DFT results

With r2SCAN meta-GGA, we obtain for La₃ThN₄ (lanthanum thorium nitride) (Cmmm) a C_abs/V of a small sphere in water (400–700 nm) of 8.5 μm²/μm³ and a C_abs/V of a small sphere in water (700–1350 nm) of 22 μm²/μm³.